Task: estimate the PET-MAD-S 1.6 (machine-learned potential) result for monoclinic ZrMoWO₈ [Cc].
Answer: conventional cell volume (44 atoms) 569.9 Å³

Task: estimate the GGA-PBEsol result for Pb2SnSiP4 [I-4].
Answer: conventional cell volume (16 atoms) 381.3 Å³ and volume per atom 23.83 Å³